First-principles data

1. triclinic Ga2Si4O11 [P-1]: MACE-MPA-0+D3(BJ) (machine-learned potential) compression modulus 69 GPa
2. orthorhombic CuCsO [Ibca]: r2SCAN+U compression modulus 26 GPa
3. monoclinic SrGe2O3S2 [P2_1/c]: DFT (r2SCAN) compression modulus 43 GPa
4. YNi2Zn9 [I41/amd]: DFT (r2SCAN) compression modulus 110 GPa